Simulation summary

compound  space group  functional  remark  result
CuAl3P2S2  P-4m2  r2SCAN+D3(BJ)-ATM  -  cell volume V 153.9 Å³; number of atoms in the cell 8
Ce2Y15Ta5Tc2O42  P1  DFT (r2SCAN)  -  unit cell volume (66 atoms) 874.5 Å³; volume per atom 13.25 Å³
InWO4  #31  DFT (r2SCAN)  -  volume of the conventional unit cell 1229 Å³; number of formula units Z 12
BaMgNi  #11  r2SCAN+rVV10  -  unit cell volume 178.3 Å³; number of formula units Z 2
FeAl15Sn8O32  #1  HSEsol  -  cell volume V 773.9 Å³; number of formula units Z 1; volume per atom 13.82 Å³
Sn2SSe3  #8  rVV10  -  volume of the unit cell 628.9 Å³; number of atoms in the cell 24; volume per atom 26.20 Å³
ScZrRuAl  #216  DFT (PBE)  -  cell volume (Z = 4) 291.0 Å³
MgSn2Sb2  #166  r2SCAN+rVV10  -  volume of the conventional unit cell (hexagonal axes) 419.4 Å³; number of atoms in the cell 15
Cs2PoBr6  #225  r2SCAN+rVV10  -  volume of the unit cell (36 atoms) 1314 Å³; volume per atom 36.50 Å³
Nb5Pd4As4  I4/m  DFT (r2SCAN)  -  cell volume 420.7 Å³; number of atoms in the cell 26
La2Mn9Ru5  #121  DFT (PBE)  -  volume of the conventional unit cell 518.1 Å³; number of formula units Z 2
Ba8La15CrO32  #166  hybrid DFT (HSE06)  -  conventional cell volume (hexagonal axes) 3342 Å³; number of atoms in the cell 168
PdSeS  #14  rVV10  -  volume of the conventional unit cell (12 atoms) 255.4 Å³
Pd3Ni2Sb2  #72  DFT (PBE)  -  volume of the conventional unit cell 445.8 Å³; number of atoms in the cell 28
α-PbO2-type SnO2  #60  PET-MAD-S 1.6 (machine-learned potential)  -  unit-cell volume (Z = 4) 142.5 Å³
CuNb2S5O  #1  DFT (r2SCAN)  -  unit cell volume 191.9 Å³; number of atoms in the cell 9; volume per atom 21.33 Å³
Ca3Cd2In  P4/mmm  DFT (r2SCAN)  -  conventional cell volume (Z = 1) 167.9 Å³
L12 YbPd3  -  DFT (r2SCAN)  -  cell volume 67.68 Å³; number of formula units Z 1
Ta5Mo4Rh  #123  DFT (r2SCAN)  -  conventional cell volume 165.2 Å³; number of formula units Z 1
ZrGaAl2  #139  DFT (r2SCAN)  -  volume of the unit cell 139.4 Å³; number of atoms in the cell 8
KTlO2  #164  PBEsol+D3  -  unit cell volume 62.62 Å³; number of formula units Z 1
TiCoNi2Al2  #38  EAM (force field)  doubtful: it relaxed to a cell whose proportions differ from the given one's by over 8%  unit cell volume 163.6 Å³; number of formula units Z 2
antiperovskite Sc3InN  Pm-3m  vdW-DF-cx  -  cell volume V (Z = 1) 87.36 Å³; volume per atom 17.47 Å³
LaMgAl  #186  DFT (r2SCAN)  -  unit cell volume 163.1 Å³; number of atoms in the cell 6